First-principles data

1. thortveitite-type cadmium pyrovanadate: DFT (r2SCAN) elastic tensor component C46 3.6 GPa
2. C6H12CoN8O8 (P-1): r2SCAN+rVV10 elastic tensor component C11 22.1 GPa, elastic tensor component C12 17.7 GPa, elastic tensor component C13 16.2 GPa, elastic tensor component C22 71.4 GPa, elastic tensor component C23 21.7 GPa, elastic tensor component C33 41.4 GPa
3. LaPd2Ge (Pnma): DFT (r2SCAN) elastic tensor component C11 138 GPa, elastic tensor component C12 87.1 GPa, elastic tensor component C13 87.2 GPa, elastic tensor component C22 180 GPa, elastic tensor component C23 84.0 GPa, elastic tensor component C33 142 GPa
4. AgScF4 (P2_1/c, #14): DFT (r2SCAN) elastic tensor component C44 45.8 GPa, elastic tensor component C55 12.1 GPa, elastic tensor component C66 32.1 GPa, elastic tensor component C15 12.1 GPa, elastic tensor component C25 9.8 GPa, elastic tensor component C35 16.2 GPa
5. Ta2IrSe6 (C2/m, #12): r2SCAN+rVV10 elastic tensor component C11 45.3 GPa, elastic tensor component C12 21.4 GPa, elastic tensor component C13 40.6 GPa, elastic tensor component C22 144 GPa, elastic tensor component C23 23.8 GPa, elastic tensor component C33 69.5 GPa
6. Hf6NS (R-3): DFT (r2SCAN) elastic tensor component C15 17.8 GPa
7. C14H20N2O (P-1, #2): r2SCAN+rVV10 elastic tensor component C11 19.5 GPa, elastic tensor component C12 11.1 GPa, elastic tensor component C13 7.8 GPa, elastic tensor component C22 25.6 GPa, elastic tensor component C23 9.4 GPa, elastic tensor component C33 17.3 GPa
8. C8H8Cl2O6 (P2_1/c, #14): r2SCAN+rVV10 elastic tensor component C44 6.3 GPa, elastic tensor component C55 5.2 GPa, elastic tensor component C66 12.6 GPa, elastic tensor component C15 -6.1 GPa, elastic tensor component C25 -1.1 GPa, elastic tensor component C35 1.1 GPa
9. Mg7Ga (I4/mmm, #139): DFT (r2SCAN) elastic tensor component C11 64.3 GPa, elastic tensor component C12 35.3 GPa, elastic tensor component C13 28.7 GPa, elastic tensor component C33 68.4 GPa, elastic tensor component C44 28.5 GPa, elastic tensor component C66 30.5 GPa
10. Ir3S4 (C2/m, #12): DFT (r2SCAN) elastic tensor component C44 97.0 GPa, elastic tensor component C55 88.3 GPa, elastic tensor component C66 84.0 GPa, elastic tensor component C15 21.2 GPa, elastic tensor component C25 -23.5 GPa, elastic tensor component C35 -10.4 GPa
11. SrCu3O4 (Cmmm, #65): DFT (r2SCAN) elastic tensor component C11 341 GPa, elastic tensor component C12 130 GPa, elastic tensor component C13 30.2 GPa, elastic tensor component C22 341 GPa, elastic tensor component C23 30.9 GPa, elastic tensor component C33 79.0 GPa
12. La3Au3Sb4 (I-43d, #220): r2SCAN+rVV10 elastic tensor component C11 136 GPa, elastic tensor component C12 54.9 GPa, elastic tensor component C44 44.1 GPa
13. Ag2F5 (P-1, #2): DFT (r2SCAN) elastic tensor component C11 30.0 GPa, elastic tensor component C12 18.7 GPa, elastic tensor component C13 15.3 GPa, elastic tensor component C22 77.3 GPa, elastic tensor component C23 20.3 GPa, elastic tensor component C33 51.5 GPa
14. Co3Ni4Pd (C2/m, #12): DFT (r2SCAN) elastic tensor component C11 347 GPa, elastic tensor component C12 156 GPa, elastic tensor component C13 132 GPa, elastic tensor component C22 241 GPa, elastic tensor component C23 195 GPa, elastic tensor component C33 322 GPa
15. La5InTe8 (I-4, #82): r2SCAN+rVV10 and r2SCAN elastic tensor component C11 96.9 GPa, elastic tensor component C12 24.0 GPa, elastic tensor component C13 27.0 GPa, elastic tensor component C33 103 GPa, elastic tensor component C44 22.3 GPa, elastic tensor component C66 18.8 GPa
16. HfZr4O (C2/c, #15): DFT (r2SCAN) elastic tensor component C46 -7.8 GPa
17. Ca2ZnSi3 (Fmmm, #69): DFT (r2SCAN) elastic tensor component C11 173 GPa, elastic tensor component C12 21.0 GPa, elastic tensor component C13 59.3 GPa, elastic tensor component C22 95.8 GPa, elastic tensor component C23 22.5 GPa, elastic tensor component C33 175 GPa
18. C10H19Br2N3 (P2_1, #4): r2SCAN+rVV10 elastic tensor component C46 -0.3 GPa
19. AgUBr6 (P-31m, #162): r2SCAN+rVV10 elastic tensor component C11 20.8 GPa, elastic tensor component C12 6.0 GPa, elastic tensor component C13 3.9 GPa, elastic tensor component C33 43.7 GPa, elastic tensor component C44 2.3 GPa, elastic tensor component C15 1.6 GPa
20. SrYSi4N7 (P6_3mc, #186): DFT (r2SCAN) elastic tensor component C11 331 GPa, elastic tensor component C12 115 GPa, elastic tensor component C13 105 GPa, elastic tensor component C33 349 GPa, elastic tensor component C44 113 GPa
21. L12 Cu3Ag: DFT (r2SCAN) elastic tensor component C11 172 GPa, elastic tensor component C12 128 GPa, elastic tensor component C44 69.2 GPa
22. Rb3BaBi(P2O7)2 (P2_1, #4): DFT (r2SCAN) elastic tensor component C46 0.8 GPa
23. PrNiGe (Pnma, #62): DFT (r2SCAN) elastic tensor component C12 52.6 GPa, elastic tensor component C13 42.0 GPa, elastic tensor component C22 171 GPa, elastic tensor component C23 81.6 GPa, elastic tensor component C33 86.2 GPa
24. BaSnV2O8 (P-3, #147): DFT (r2SCAN) elastic tensor component C11 58.0 GPa, elastic tensor component C12 -7.3 GPa, elastic tensor component C13 27.8 GPa, elastic tensor component C33 90.9 GPa, elastic tensor component C44 35.8 GPa, elastic tensor component C14 7.9 GPa